tetragonal Al2 Pd5 U1 (space group I4/mmm) by r2SCAN -> shear modulus 52.1 GPa, E 140 GPa, Poisson's ratio 0.34, density 10.6 g/cm³, modulus of hydrostatic compression 149 GPa, Ranganathan–Ostoja-Starzewski anisotropy index 0.17
rhombohedral K4 N8 Pa3 U1 (space group R-3m) by r2SCAN -> average Bader volume per K atom 20.0 Å^3, average Bader volume per Pa atom 17.6 Å^3, average Bader volume per U atom 17.4 Å^3, average Bader volume per N atom 16.7 Å^3
Ba2Ag5Al4Ge (space group Amm2) by r2SCAN -> spectral reflectance R(λ) at 450 nm 58 %, spectral reflectance R(λ) at 550 nm 53 %, spectral reflectance R(λ) at 633 nm 56 %, spectral reflectance R(λ) at 650 nm 57 %
(001) orthorhombic Ag1 Mn1 S4 Sn1 surface (space group Imma), terminated by 2 S, with 2 Sn beneath, from the bulk band edges by HSE06 -> surface ionization energy 6.48 eV